Simulation summary

[HSE] BaLa2Co2ThO8 [P4/mmm]: unit cell volume = 206.2 Å³, number of formula units Z = 1, volume per atom = 14.73 Å³
[GGA-PBEsol] RuCoSi2 [P2_1]: unit cell volume (8 atoms) = 94.98 Å³